First-principles data

sodium bifluoride (space group I4/mcm) by HSE06@PBE -> calculated minimum direct band gap 9.217 eV
inverse spinel magnesium ferrite (space group Imma), transition: Curie by r2SCAN linear response, mean field -> TC^MFA (linear response) 1093 K
AgBr₂Cl₄Cs₂Pb (space group I4/mmm) by r2SCAN with the coupling to phonons -> electronic specific heat coefficient γ calculated with r2SCAN 4.63 mJ/(mol K²)
AlBe₂CuTe₄ (space group I4̄) by r2SCAN+rVV10 (remark: without LO-TO splitting) -> highest phonon wavenumber at q = 0 (without LO–TO splitting) 479 1/cm
CoFeMnNi (space group Pmmm), cell parameters taken from FeCoPtNi by DFT (PBEsol) (remark: doubtful) -> net magnetic moment μ 1.87 μ_B/atom [measured: unstrained CoFeMnNi (fcc, Fm-3m): saturation moment per atom = 0.19 μB (as-cast, not at 0 K)]
B₂CoO₆Sc (space group R3̄) by r2SCAN meta-GGA -> net magnetic moment μ 0.00 μ_B/atom
CuZr₂ (110) surface (space group I4/mmm) by RPBE -> ΔE_N (RPBE) -2.79 eV
AgFeSe2 (space group Pmc21) by r2SCAN+rVV10 -> electron effective mass m* 2.78 mₑ